Task: estimate the r2SCAN+rVV10 result for Ge2Si [Fm-3m].
Answer: cell volume (Z = 4) 230.4 Å³

Q: What does GGA-PBEsol give for CsO3Cl [R3m]?
A: The unit cell volume (hexagonal axes) is 289.3 Å³ and the number of formula units Z is 3.

Task: estimate the r2SCAN+rVV10 result for MgSe [F-43m].
Answer: volume of the unit cell (Z = 20) 1364 Å³

Q: What does DFT-LDA give for TiNbSiC [P6_3mc]?
A: The unit-cell volume is 103.5 Å³ and the number of atoms in the cell is 8.